DFT results

formula & space group & theory & result \\
\hline
Ag3F5 & C2/m & DFT-r2SCAN & energy above the convex hull 17 meV atom⁻¹; cohesive energy per atom 2.90 eV atom⁻¹; electronic DOS g(E$_F$) 0.27 per eV per atom; unrenormalised electronic heat capacity coefficient 5.12 mJ/(mol K²); density 5.83 g/cm³ \\
PuMgBe$_2$H$_8$ (plutonium magnesium beryllium hydride) & P$\bar{3}$ & DFT-r2SCAN & energy above the convex hull 44 meV atom⁻¹; cohesive energy per atom 2.86 eV atom⁻¹; electronic DOS g(E$_F$) 0.05 per eV per atom; unrenormalised electronic heat capacity coefficient 1.4 mJ/(mol K²); density 4.33 g/cm³; heat of formation with spin-orbit effects included -0.232 eV atom⁻¹ \\
LaGaSi & P3m1 & DFT-r2SCAN & energy above the convex hull 10 meV atom⁻¹; cohesive energy per atom 4.61 eV atom⁻¹; electronic DOS g(E$_F$) 0.24 per eV per atom; unrenormalised electronic heat capacity coefficient 1.68 mJ/(mol K²); density 5.78 g/cm³ \\
C$_3$Hf$_2$Si$_3$V$_4$ & C2/c & DFT-r2SCAN & energy above the convex hull 82 meV atom⁻¹; cohesive energy per atom 6.38 eV atom⁻¹; electronic DOS g(E$_F$) 0.56 per eV per atom; unrenormalised electronic heat capacity coefficient 15.8 mJ/(mol K²); density 7.71 g/cm³; heat of formation with spin-orbit effects included -0.696 eV atom⁻¹ \\
CsPuSeF2 & Cmcm & r²SCAN+rVV10 & energy above the convex hull 51 meV atom⁻¹; cohesive energy per atom 4.76 eV atom⁻¹; electronic DOS g(E$_F$) 0.03 per eV per atom; unrenormalised electronic heat capacity coefficient 0.35 mJ/(mol K²); density 6.48 g/cm³; heat of formation with spin-orbit effects included -2.949 eV atom⁻¹ \\
intermetallic FeIr$_6$Zn & P4/mmm & DFT-r2SCAN & energy above the convex hull 99 meV atom⁻¹; cohesive energy per atom 6.14 eV atom⁻¹; electronic DOS g(E$_F$) 0.81 per eV per atom; unrenormalised electronic heat capacity coefficient 15.36 mJ/(mol K²); density 18.99 g/cm³; heat of formation with spin-orbit effects included -0.034 eV atom⁻¹ \\
AuBaGe$_2$SiSr & Fmmm & DFT-r2SCAN & energy above the convex hull 31 meV atom⁻¹; cohesive energy per atom 3.97 eV atom⁻¹; electronic DOS g(E$_F$) 0.16 per eV per atom; unrenormalised electronic heat capacity coefficient 2.22 mJ/(mol K²); density 6.35 g/cm³; heat of formation with spin-orbit effects included -0.694 eV atom⁻¹ \\
intermetallic HfTi$_2$Fe$_3$ & P4/mmm & DFT-r2SCAN & energy above the convex hull 54 meV atom⁻¹; cohesive energy per atom 5.12 eV atom⁻¹; electronic DOS g(E$_F$) 0.22 per eV per atom; unrenormalised electronic heat capacity coefficient 3.18 mJ/(mol K²); density 8.98 g/cm³; heat of formation with spin-orbit effects included -0.168 eV atom⁻¹ \\